Crystal & Space group & Functional & Result \\
\hline
C28H20N6 & P-1 & r²SCAN+rVV10 & computed least direct gap 1.94 eV \\
PrRhO3 & Pnma & r²SCAN & rms displacement at 298 K (Pr, a) 0.067 Å; rms displacement at 298 K (Pr, b) 0.067 Å; rms displacement at 298 K (Pr, c) 0.072 Å; rms displacement at 298 K (Rh, a) 0.055 Å; rms displacement at 298 K (Rh, b) 0.054 Å; rms displacement at 298 K (Rh, c) 0.058 Å \\
Ga$_{2}$ZnPt & Cmcm & r²SCAN & elastic constant (C11) 101 GPa; elastic constant (C12) 120 GPa; elastic constant (C13) 82.1 GPa; elastic constant (C22) 233 GPa; elastic constant (C23) 76.2 GPa; elastic constant (C33) 201 GPa \\
Pd$_{9}$Zr$_{2}$Sb & P4/mmm & r²SCAN & reflectance (450 nm) 63 %; reflectance (550 nm) 62 %; reflectance (633 nm) 56 %; reflectance (650 nm) 56 % \\